BiGaO2(CO3) (P-1, no. 2) | r2SCAN+rVV10 | volume of the unit cell: 187.7 Å³ | number of atoms in the cell: 16
Mg5In (P-62m, no. 189) | optB86b-vdW | volume of the unit cell (6 atoms): 135.4 Å³ | volume per atom: 22.57 Å³
ordered In0.75Ga0.25P0.75As0.25 (Amm2, no. 38) | DFT-LDA | volume of the unit cell (16 atoms): 387.2 Å³ | volume per atom: 24.20 Å³
Laves phase KBi2 | r2SCAN+rVV10 | volume of the unit cell: 846.2 Å³ | number of atoms in the cell: 24
YZnGa (Imm2) | r2SCAN meta-GGA | volume of the unit cell (12 atoms): 240.4 Å³
ordered Cd0.5Zn0.5S (P3m1, no. 156) | PET-OMAD-S (machine-learned potential) | volume of the unit cell (4 atoms): 87.60 Å³
PbFCl-type BaFCl | DFT (PBEsol) | volume of the unit cell (6 atoms): 136.5 Å³
KScTi2O6 (Pmm2, no. 25) | DFT (PBEsol) | volume of the unit cell (Z = 1): 122.9 Å³